Computed values

| Formula | Symmetry | Method | Remark | Highest Γ-point phonon frequency [1/cm] |
|---|---|---|---|---|
| BaRuNiO6 | P312 | PBEsol | without LO-TO splitting | 696 |